First-principles data

compound; space group; system; functional; remark; result
tetragonal Sn3HfO8; #115; [001] axis strained uniaxially by -1%; rMS-RPBEl; -; "energy difference ΔE with respect to the unstrained lattice 0.692 meV/atom; uniaxial stress σ (positive in tension) -1.353 GPa"
YAP (yttrium orthoaluminate); -; +2.4% axial strain along [100] at fixed cross-section; DFT (r2SCAN); -; "energy difference ΔE with respect to the unstrained lattice 5.579 meV/atom; uniaxial stress σ (positive in tension) 7.176 GPa"
orthorhombic MoVTa; #74; shear strain of +3.6% between the [010] and [001] directions; MACE-MPA-0 (machine-learned potential); -; "energy difference ΔE with respect to the unstrained lattice 5.745 meV/atom; shear stress 3.198 GPa"
monoclinic Cu3Ni6Ru4Co2; #12; [010] axis strained uniaxially by -2.25%; PET-OMat-S (machine-learned potential); -; "energy difference ΔE with respect to the unstrained lattice 5.267 meV/atom; uniaxial stress σ (positive in tension) -6.565 GPa"
orthorhombic Ga2Zn6Ag3BO12; #23; (010) in-plane biaxial strain of +1.5%; SOGGA11; -; "energy difference ΔE with respect to the unstrained lattice 1.333 meV/atom; avg. in-plane stress (+ = tension) 1.265 GPa"
tetragonal NiPt4Fe5; #123; [001] axis strained uniaxially by +0.75%; DFT (PBEsol); doubtful; energy difference ΔE with respect to the unstrained lattice 0.518 meV/atom
monoclinic PtNi; #10; [001] axis strained uniaxially by +2%; MEAM (force field); -; "energy difference ΔE with respect to the unstrained lattice 3.196 meV/atom; uniaxial stress σ (positive in tension) 3.889 GPa"
Rb2CoF6; Fm-3m; -3.6% uniaxial strain along [001]; DFT (PBEsol); doubtful; "energy difference ΔE with respect to the unstrained lattice 1.263 meV/atom; uniaxial stress σ (positive in tension) -0.719 GPa"
rhombohedral Cd2BaLi2Ge2; #166; [1-100] axis strained uniaxially by +2%; CHGNet 0.3.0 (machine-learned potential); -; "energy difference ΔE with respect to the unstrained lattice 0.629 meV/atom; uniaxial stress σ (positive in tension) 0.424 GPa"
trigonal Zr3SSe5; #156; (0001) in-plane biaxial strain of +2%; PET-OMat-S+D3(BJ) (machine-learned potential); -; "energy difference ΔE with respect to the unstrained lattice 7.399 meV/atom; avg. in-plane stress (+ = tension) 2.396 GPa"
trigonal CuLaMgP2; #156; under biaxial strain of -2.4% in the (11-20) plane, other dimensions fixed; PBEsol+D3(BJ); -; "energy difference ΔE with respect to the unstrained lattice 15.95 meV/atom; avg. in-plane stress (+ = tension) -5.738 GPa"
rhombohedral TaAg3SSe3; #160; (0001) in-plane biaxial strain of -0.75%; DFT (r2SCAN); -; "energy difference ΔE with respect to the unstrained lattice 0.284 meV/atom; avg. in-plane stress (+ = tension) -0.206 GPa"
tetragonal Nb5BaO8; #83; (001) in-plane biaxial strain of -0.75%; PET-OMAD-S (machine-learned potential); -; "energy difference ΔE with respect to the unstrained lattice 1.639 meV/atom; avg. in-plane stress (+ = tension) -2.806 GPa"
rhombohedral Y3C2; #166; (11-20) in-plane biaxial strain of -1.6%; SevenNet-0 (machine-learned potential); -; "energy difference ΔE with respect to the unstrained lattice 4.336 meV/atom; avg. in-plane stress (+ = tension) -2.117 GPa"
hexagonal cadmium selenide; -; [1-100] axis strained uniaxially by -2.4%; MACE-MPA-0+D3(BJ) (machine-learned potential); -; "energy difference ΔE with respect to the unstrained lattice 1.618 meV/atom; uniaxial stress σ (positive in tension) -0.722 GPa"
trigonal ordered Ga0.5Al0.5P0.5Sb0.5; #156; shear strain of +2.25% between the [0001] and [11-20] directions; PET-MAD-S 1.6 (machine-learned potential); -; "energy difference ΔE with respect to the unstrained lattice 1.039 meV/atom; shear stress 0.630 GPa"
orthorhombic tin(II) sulfide; #44; [001] axis strained uniaxially by -2%; vdW-DF3-opt1; -; "energy difference ΔE with respect to the unstrained lattice 1.975 meV/atom; uniaxial stress σ (positive in tension) -1.271 GPa"
rhombohedral ordered In0.25Al0.75P0.5As0.5; #160; under biaxial strain of +2% in the (0001) plane, other dimensions fixed; SevenNet-0 (machine-learned potential); -; "energy difference ΔE with respect to the unstrained lattice 9.285 meV/atom; avg. in-plane stress (+ = tension) 3.022 GPa"
SrCaY4O8; F-43m; -0.8% biaxial strain in the (001) plane; DFT (PBEsol); -; "energy difference ΔE with respect to the unstrained lattice 0.917 meV/atom; avg. in-plane stress (+ = tension) -1.088 GPa"
cubic nickel germanide; #198; [111] axis strained uniaxially by +1%; DFT (PBEsol); -; "energy difference ΔE with respect to the unstrained lattice 0.510 meV/atom; uniaxial stress σ (positive in tension) 1.257 GPa"
tetragonal cadmium silicon phosphide; #122; +3.6% axial strain along [110] at fixed cross-section; DFT (PBEsol); -; "energy difference ΔE with respect to the unstrained lattice 11.53 meV/atom; uniaxial stress σ (positive in tension) 4.748 GPa"
monoclinic Sn2HfS5Se; #8; -4.5% axial strain along [001] at fixed cross-section; r²SCAN+D3(BJ); -; "energy difference ΔE with respect to the unstrained lattice 10.08 meV/atom; uniaxial stress σ (positive in tension) -3.311 GPa"
CoTi3Cu4; P4mm; +3.6% shear strain between [110] and [001]; SevenNet-l3i5 (machine-learned potential); -; "energy difference ΔE with respect to the unstrained lattice 3.249 meV/atom; shear stress 2.184 GPa"
LiCo2IO6; R3; -0.75% biaxial strain in the (10-10) plane; DFT (r2SCAN); -; "energy difference ΔE with respect to the unstrained lattice 1.062 meV/atom; avg. in-plane stress (+ = tension) -1.891 GPa"
tetragonal LuSb2O4Cl; #123; under biaxial strain of +2.4% in the (100) plane, other dimensions fixed; MACE-MPA-0 (machine-learned potential); -; "energy difference ΔE with respect to the unstrained lattice 9.392 meV/atom; avg. in-plane stress (+ = tension) 3.926 GPa"
AgAlO2; P63/mmc; +4.5% shear strain between [0001] and [11-20]; MACE-MPA-0 (machine-learned potential); -; "energy difference ΔE with respect to the unstrained lattice 2.323 meV/atom; shear stress 1.434 GPa"
monoclinic In2SrI4; #12; (010) in-plane biaxial strain of -0.8%; rev-vdW-DF2; -; "energy difference ΔE with respect to the unstrained lattice 0.351 meV/atom; avg. in-plane stress (+ = tension) -0.162 GPa"
Zn2Ge2P3Sb; C2; -3.6% uniaxial strain along [010]; DFT (PBEsol); -; "energy difference ΔE with respect to the unstrained lattice 6.775 meV/atom; uniaxial stress σ (positive in tension) -2.691 GPa"
trigonal Ni3Pd3Co4; #156; [11-20] axis strained uniaxially by -1%; EAM (force field); -; "energy difference ΔE with respect to the unstrained lattice 0.642 meV/atom; uniaxial stress σ (positive in tension) -1.701 GPa"
orthorhombic tellurium dioxide; #43; [010] axis strained uniaxially by +1%; DFT (PBEsol); doubtful: it relaxed to a cell whose proportions differ from the given one's by over 8%; "energy difference ΔE with respect to the unstrained lattice 0.461 meV/atom; uniaxial stress σ (positive in tension) 1.001 GPa"
Ti2Ga; Cmcm; +4.5% shear strain between [001] and [100]; DFT (r2SCAN); -; "energy difference ΔE with respect to the unstrained lattice 9.953 meV/atom; shear stress 4.241 GPa"
rhombohedral Sc4Ba3O9; #148; (0001) in-plane biaxial strain of -1%; PET-MAD-S 1.6+D3(BJ) (machine-learned potential); -; "energy difference ΔE with respect to the unstrained lattice 2.675 meV/atom; avg. in-plane stress (+ = tension) -3.077 GPa"